LaZn13 [Fm-3c] was studied in r²SCAN, where its unit cell volume equals 1749 Å³ and its number of atoms in the cell equals 112.
NbPt$_2$Co [P4/mmm] was studied in GGA-PBEsol, where its cell volume V (Z = 1) equals 56.68 Å³.
Ca$_4$Bi$_6$O$_{13}$ [Amm2] was studied in MACE-MPA-0+D3(BJ) (machine-learned potential), where its unit-cell volume (Z = 2) equals 741.0 Å³.
Mg$_2$Zn$_2$SSe$_3$ [R3m] was studied in GGA-PBEsol, where its cell volume V (hexagonal axes, 24 atoms) equals 559.6 Å³ and its volume per atom equals 23.32 Å³.
MnCu$_8$Zn$_2$ [P$\bar{1}$] was studied in r²SCAN, where its volume of the conventional unit cell equals 133.0 Å³ and its number of formula units Z equals 1.
Ti4AlCN4 [R3m] was studied in GGA-PBE, where its unit-cell volume (hexagonal axes, Z = 3) equals 287.1 Å³.
Within revTPSS, CaCdAl4 [F-43m] is found to have a unit-cell volume of 483.0 Å³ and a number of formula units Z of 4.
Within HSE06, Sr$_2$ZnN$_2$ [I4/mmm] is found to have a unit cell volume (Z = 2) of 190.2 Å³.
GeSb$_2$Se$_4$ [R3m] was studied in LDA, where its unit cell volume (hexagonal axes) equals 512.1 Å³ and its number of atoms in the cell equals 21.
Within r2SCAN+rVV10, PbTi$_4$O$_9$ [C2] is found to have a volume of the unit cell (Z = 2) of 378.4 Å³.
Within MACE-MPA-0+D3(BJ) (machine-learned potential), ZrSnO$_4$ [I4$_1$/a] is found to have a cell volume V of 281.7 Å³ and a number of atoms in the cell of 24.
Ba$_7$TiW$_8$O$_{32}$ [P1] was studied in B3LYP, where its unit cell volume equals 824.2 Å³ and its number of atoms in the cell equals 48.
Ga$_3$BP$_4$ [R3m] was studied in r²SCAN, where its unit cell volume (hexagonal axes) equals 434.6 Å³ and its number of atoms in the cell equals 24.
Within PET-OMat-S (machine-learned potential), In$_4$PSbAs$_2$ [Pmm2] is found to have a unit cell volume of 243.2 Å³, a number of atoms in the cell of 8 and a volume per atom of 30.40 Å³.
AuScTi$_2$O$_6$ [Pmm2] was studied in SevenNet-0 (machine-learned potential), where its unit cell volume equals 126.9 Å³, its number of atoms in the cell equals 10 and its volume per atom equals 12.69 Å³.
Within r2SCANh, Ca$_3$B$_2$N$_4$ [Immm] is found to have a conventional cell volume (18 atoms) of 244.1 Å³ and a volume per atom of 13.56 Å³.
KPt2As2 [I4/mmm] was studied in PET-OMat-S (machine-learned potential), where its unit cell volume (Z = 2) equals 240.9 Å³.
Mg$_3$Pd$_4$Pb$_2$ [P$\bar{3}$m1] was studied in HSE06, where its volume of the conventional unit cell (9 atoms) equals 162.6 Å³.
Within PBE+D3(BJ), MoSSe [P-3m1] is found to have a cell volume V (6 atoms) of 111.8 Å³.
Within optB88-vdW, AlB$_3$N$_3$As [R3m] is found to have a unit-cell volume (hexagonal axes) of 221.2 Å³ and a number of formula units Z of 3.
Within r2SCANh, Hg$_8$Zn$_7$TiO$_{16}$ [C2/m] is found to have a volume of the conventional unit cell of 856.3 Å³ and a number of formula units Z of 2.
Pd$_3$PtSe [Cmcm] was studied in r²SCAN, where its unit cell volume (Z = 4) equals 350.8 Å³.
CdSnO3 [R32] was studied in GGA-PBEsol, where its cell volume (hexagonal axes, Z = 6) equals 388.9 Å³ and its volume per atom equals 12.96 Å³.
TiSiO4 [I41/amd] was studied in r²SCAN, where its conventional cell volume equals 233.1 Å³, its number of atoms in the cell equals 24 and its volume per atom equals 9.711 Å³.